Computed values

DFT-HSE06 predicts that rhombohedral Mg₂PbHg₄S₇ [R3m] has a volume of the conventional unit cell (hexagonal axes, Z = 3) of 1101 Å³. HSE12 predicts that orthorhombic Mg₂Al₃In₃ [C222] has a unit-cell volume (16 atoms) of 335.3 Å³. DFT-PBEsol gives trigonal CdTiSeO₆ [P312] a cell volume of 104.1 Å³, a number of atoms in the cell of 9 and a volume per atom of 11.57 Å³. r²SCAN+U gives AcCoO3 [R-3c] a cell volume (hexagonal axes, 30 atoms) of 363.0 Å³. PBE+U predicts that monoclinic CoRu₂P₂O₁₀ [P2₁/c] has a unit cell volume (Z = 2) of 353.1 Å³. DFT-r2SCAN predicts that skutterudite rhodium triantimonide has a unit cell volume (32 atoms) of 807.4 Å³ and a volume per atom of 25.23 Å³. DFT-r2SCAN predicts that orthorhombic KW₂O₅(AsO₄) [P2₁2₁2₁] has a cell volume V of 773.2 Å³, a number of formula units Z of 4 and a volume per atom of 14.87 Å³. WC gives orthorhombic Ge₂SnSiO₈ [Imm2] a unit-cell volume (24 atoms) of 238.6 Å³.